- rhombohedral Li4HgP2 (R-3m, #166): DFT (PBEsol) conventional cell volume (hexagonal axes) 391.0 Å³, number of formula units Z 3
- rhombohedral LuInF6 (R-3, #148): r2SCAN+U conventional cell volume (hexagonal axes) 409.0 Å³, number of formula units Z 3, volume per atom 17.04 Å³